{"compound": "cotunnite (PbCl2)", "space_group": "Pnma", "method": "r2SCAN+rVV10", "volume of the unit cell [Å³]": 309.5, "number of formula units Z": 4}